DFT results

crystal  space group  method  remark  result
Ga$_{4}$CuCo$_{2}$Ir  R-3m, #166  MACE-MPA-0 (machine-learned potential)  -  lowest optical-branch frequency at the BZ center (negative for an imaginary mode) 49.83 cm⁻¹
Sc$_{6}$CuSe$_{5}$  C2/m, #12  r²SCAN  -  incompressibility 79 GPa
MoVSiGe$_{3}$  Cm, #8  HSE  doubtful: it includes the strain energy of another functional's geometry  formation energy per atom -0.22 eV/atom
crystalline Ta/a-HfO$_{2}$ gate stack, interfacial oxygen 4.5 nm⁻²  -  r2SCAN with HSE06 band edges  a learned potential made the glass; doubtful  hole injection barrier 4.289 eV